Simulation summary

Calculations on Sc<sub>5</sub>Ni<sub>2</sub>Ge (I4/mcm) with DFT-r2SCAN yield a permittivity at 633 nm (ε1) of -2.5 and a permittivity at 633 nm (ε2) of 17. Calculations on Ni5Rh2Pt2 (C2/m) with DFT-r2SCAN yield an electrons per atom (filled shells, Ni 3d) of 8.7, a band centre from the Fermi level (filled shells, Ni 3d) of -2.24 eV, an electrons per atom (filled shells, Rh 4d) of 8.3, a band centre from the Fermi level (filled shells, Rh 4d) of -2.89 eV, an electrons per atom (filled shells, Pt 5d) of 9.0 and a band centre from the Fermi level (filled shells, Pt 5d) of -3.77 eV. Calculations on a TiPdGe contact to 4H-SiC(0001) with DFT-r2SCAN yield an interface energy of 0.98 J/m². With r2SCAN+D3(BJ)-ATM, we obtain for a neutral Y-on-La antisite in La<sub>6</sub>YS<sub>8</sub> (I4/mmm) (30-atom simulation cell) a density of states within about 0.4 eV of the Fermi level of 0.446 states/eV per atom. With DFT-r2SCAN, we obtain for LaNi<sub>3</sub>Cu<sub>2</sub> (P6/mmm) a plasma frequency of 3.73 eV, a rms Fermi velocity of 3.69 ×10⁵ m/s, a resistivity times mean free path of 14.0 ×10⁻¹⁶ Ω m², a lowest plasma frequency of 3.15 eV, a highest plasma frequency of 4.67 eV and a resistivity times mean free path along best axis of 10.4 ×10⁻¹⁶ Ω m². With DFT-PBEsol, we obtain for Sc<sub>3</sub>Ru<sub>2</sub>Zn (P4/mmm) (remark: without LO-TO splitting) a top optical phonon of 311 cm-1. With DFT-HSE06, we obtain for Na<sub>2</sub>TiF<sub>6</sub> (P321) a computed band gap of 7.2 eV. Calculations on ordered RhGa<sub>0.5</sub>Al<sub>0.5</sub> (Fm-3m) with DFT-r2SCAN yield a states at the Fermi level of 0.25 per eV per atom. Calculations on CaIn<sub>8</sub> (I4/mmm) with DFT-r2SCAN yield a volume of 26 Å³/atom. With r2SCAN+rVV10, we obtain for SrCaCdBi<sub>2</sub> (Cmc2<sub>1</sub>) a mean electron mass of 0.07 m_e. With DFT-r2SCAN, we obtain for LiAgRhF<sub>6</sub> (P-31c) a states at the Fermi level per eV per atom of its element (Ag 4d) of 0.88, a states at the Fermi level per eV per atom of its element (Rh 4d) of 1.48 and a states at the Fermi level per eV per atom of its element (F 2p) of 0.16. With Boltzmann equation in r2SCAN+rVV10, we obtain for Ca<sub>2</sub>PbO<sub>4</sub> (Pbam) (temperature: 300) a mean lattice thermal conductivity at 300 K by the Boltzmann equation in r2SCAN of 8.72 W/(m K), a lattice thermal conductivity in r2SCAN with dispersion forces at 300 K in the worst direction of 6.70 W/(m K), a ratio of the lattice thermal conductivity in r2SCAN with dispersion forces at 300 K in the best direction to that in the worst of 1.9, a mean width of the phonons, as a share of their frequency, in r2SCAN with dispersion forces at 300 K of 1.7 % and a share of the lattice thermal conductivity that is tunnelling between modes at 300 K by the Boltzmann equation in r2SCAN of 3.76 %. With r2SCAN+rVV10 shifted to the HSE06 gap, we obtain for C<sub>18</sub>H<sub>48</sub>GeSi<sub>3</sub>Sn (R3) a refractive index at long wavelengths of 1.68, an electronic permittivity of 2.82, a refractive index at 589 nm of 1.71, a birefringence at long wavelengths of 0.011, a birefringence at 589 nm of 0.014 and a Abbe number of 33. Calculations on Pca21 ZrO2(110) on Im-3m Fe(110) with r2SCAN+rVV10 (remark: this method missed its lab check) yield an electronic permittivity of the film along the normal of 5.12. With r2SCAN and r2SCAN+rVV10, we obtain for vacancy-ordered double perovskite Rb2PdBr6 (Fm-3m) an electronic permittivity of 4.95, an ionic permittivity of 2.55, a refractive index of 2.23, a birefringence of 0.000, a reflectance below the gap of 0.144 and an electronic polarisability of 37.2 Å³ per formula unit. Calculations on negative charge carriers (e⁻) in Ba<sub>3</sub>Ge<sub>6</sub>O<sub>12</sub>N<sub>2</sub> (P-3) with r2SCAN + spin-orbit coupling yield a highest power factor over relaxation time (300 K) of 2.6 ×10¹⁰ W/(m K² s), a highest power factor over relaxation time (600 K) of 7.3 ×10¹⁰ W/(m K² s) and a highest power factor over relaxation time (900 K) of 13 ×10¹⁰ W/(m K² s). With a fit to the RPA's screening (on r2SCAN's bands), we obtain for ordered Ga<sub>0.5</sub>Al<sub>0.5</sub>Sb (R3m) an inverse range of the screening of 1.15 Å⁻¹. Calculations on InCr<sub>3</sub>VTe<sub>8</sub> (R3m) with r2SCAN+rVV10 (remark: has imaginary modes; without LO-TO splitting) yield a top optical phonon of 236 cm-1. With r2SCAN with HSE06 band edges, we obtain for a PtSi contact to Si(100), with Ir segregated at the interface (remark: this method failed its lab check) an electron barrier of 0.83 eV and a hole barrier of 0.29 eV. Calculations on Sc<sub>2</sub>PdAl<sub>8</sub> (P4/mmm) with DFT-r2SCAN yield a phonon energy below which half of the resistivity at 77 K lies of 22 meV. Calculations on BeZnSi<sub>2</sub>As<sub>4</sub> (I-4) with DFT-PBEsol (remark: doubtful) yield a static permittivity of 13. With DFT-r2SCAN, we obtain for HgPd<sub>2</sub>PtO<sub>6</sub> (Cmmm) a permittivity at 633 nm (ε1) of 4.6 and a permittivity at 633 nm (ε2) of 17. Calculations on Mg3Ni9C2P (P-3m1) with DFT-r2SCAN yield a resistivity times mean free path along worst axis of 28.5 ×10⁻¹⁶ Ω m². With DFT-r2SCAN, we obtain for WRu<sub>7</sub> (P-6m2) a mean on site force constant (W) of 236 N/m and a mean on site force constant (Ru) of 239 N/m.